Simulation summary

Sc4Te5S [C2/m]; r²SCAN+rVV10; elastic stiffness C44: 25.5 GPa; elastic stiffness C55: 21.8 GPa; elastic stiffness C66: 27.6 GPa; elastic stiffness C15: 1.5 GPa; elastic stiffness C25: -0.5 GPa; elastic stiffness C35: -1.7 GPa
LaCrSe3 [Pnma, #62]; HSE06; theoretical band-gap energy: 0.60 eV